Simulation summary

## Pt4CaB (space group No. 191)
r²SCAN results
DOS at the Fermi level: 0.44 per eV per atom

## Ga4CuIr3Y2 (space group No. 115)
r²SCAN results
DOS at the Fermi level: 0.53 per eV per atom

## AlZn16Y2 (space group No. 160)
r²SCAN results
DOS at the Fermi level: 0.18 per eV per atom

## Zn4Ca2Ba (space group No. 71)
r²SCAN results
DOS at the Fermi level: 0.71 per eV per atom

## Bi2Au9Sr (space group No. 166)
r²SCAN results
DOS at the Fermi level: 0.36 per eV per atom

## ZnYb2S4 (space group No. 62)
r²SCAN results
DOS at the Fermi level: 0.30 per eV per atom

## Cu2ZrAs2 (space group No. 164)
r²SCAN results
DOS at the Fermi level: 0.12 per eV per atom

## In5Au2Zr4 (space group No. 10)
r²SCAN results
DOS at the Fermi level: 0.50 per eV per atom

## LaNi5Ge3 (space group Cmcm)
r²SCAN results
DOS at the Fermi level: 0.54 per eV per atom

## Ga2Zn2V5 (space group No. 12)
r²SCAN results
DOS at the Fermi level: 0.62 per eV per atom

## Ag2PtPdBa6 (space group No. 14)
r²SCAN results
DOS at the Fermi level: 0.61 per eV per atom

## In4Pd4Mg3 (space group No. 71)
r²SCAN results
DOS at the Fermi level: 0.36 per eV per atom